First-principles data

Compound  Symmetry  Theory  Result
Ti6InGaO2  Amm2  r²SCAN  cell volume 284.1 Å³; number of atoms in the cell 20; volume per atom 14.21 Å³
Ti2NiSb2  P63/mmc  r²SCAN  cell volume (10 atoms) 183.6 Å³
EuAu5  P6/mmm  MACE-MPA-0 (machine-learned potential)  cell volume 130.6 Å³; number of atoms in the cell 6
Sr3Co2O5Cl2  Imm2  r²SCAN+U+rVV10  cell volume (24 atoms) 361.0 Å³
SrYAgSe3  Cmcm  MACE-MPA-0 (machine-learned potential)  cell volume 624.6 Å³; number of atoms in the cell 24
B19 MoPt  -  LDA  cell volume 58.61 Å³; number of formula units Z 2
CsZnBi  P4/nmm  PBEsol+D3(BJ)  cell volume (6 atoms) 189.5 Å³; volume per atom 31.59 Å³
Pb2VO3F3  Cm  r²SCAN  cell volume 242.1 Å³; number of formula units Z 2; volume per atom 13.45 Å³
MgYCu2  Fm-3m  HISS  cell volume 299.5 Å³; number of formula units Z 4; volume per atom 18.72 Å³
barium germanate  P21/c  r²SCAN  cell volume (Z = 8) 664.8 Å³; volume per atom 16.62 Å³
Fe2O(O2)2  Imm2  r²SCAN+U  cell volume 164.6 Å³; number of atoms in the cell 14
Nb4As3  Cmcm  r²SCAN  cell volume (Z = 8) 980.6 Å³
CaScAg4  Cmmm  r²SCAN  cell volume (Z = 2) 240.2 Å³; volume per atom 20.02 Å³
Li2CuAs  F-43m  HSE06  cell volume 211.8 Å³; number of formula units Z 4
Y3ZrO6  R-3  r²SCAN+rVV10  cell volume (hexagonal axes, Z = 6) 863.4 Å³
HfSnS2Se2  Cm  r²SCAN+D3(BJ)-ATM  cell volume 297.7 Å³; number of atoms in the cell 12
Mg3ZnSe4  I-42m  HSE06  cell volume 407.6 Å³; number of formula units Z 2
CuPAsI  Pmm2  PBEsol  cell volume (4 atoms) 81.88 Å³
1T-PtSe2  P-3m1  r²SCAN+D3(BJ)  cell volume (3 atoms) 63.10 Å³
SnCdO2  P4mm  LDA  cell volume 64.88 Å³; number of atoms in the cell 4; volume per atom 16.22 Å³
Mg22SnTe24  Pmm2  r²SCAN  cell volume 1606 Å³; number of atoms in the cell 47; volume per atom 34.16 Å³
chromium tantalate  P2/m  r²SCAN+U  cell volume 206.5 Å³; number of formula units Z 3; volume per atom 11.47 Å³
Rb2H2Te  C2/c  r²SCAN  cell volume 623.7 Å³; number of formula units Z 4; volume per atom 31.18 Å³
Pr2Y2O4S3  Amm2  r²SCAN  cell volume (Z = 2) 400.2 Å³
Sr2SiSe5  Cm  HISS  cell volume 454.4 Å³; number of atoms in the cell 16
La7Zn  Fm-3m  r²SCAN  cell volume (32 atoms) 1056 Å³; volume per atom 33.00 Å³
CoNi2Pd  I-4m2  EAM (force field)  cell volume (8 atoms) 96.87 Å³
Ru3CoRh2Al6  Cmmm  HSE06  cell volume 308.2 Å³; number of atoms in the cell 24; volume per atom 12.84 Å³
PbCd2SeTe2  Cm  r²SCAN  cell volume (Z = 2) 436.8 Å³; volume per atom 36.40 Å³
RbLiCa2I6  P-1  r²SCAN+rVV10  cell volume 834.2 Å³; number of formula units Z 2
In4GaSc3N8  P3m1  PBEsol  cell volume 231.5 Å³; number of formula units Z 1
ZnCu  P63/mmc  r²SCAN  cell volume (4 atoms) 50.02 Å³